{"compound": "zincblende Ge0.5Si0.5", "system": "Ce at the Ge position", "method": "r2SCAN with HSE06 band edges", "relaxation energy (electron capture at charge 0) [eV]": 0.21, "mean phonon energy (electron capture at charge 0) [meV]": 20, "emission width at 300 K (electron capture at charge 0) [eV]": 0.25}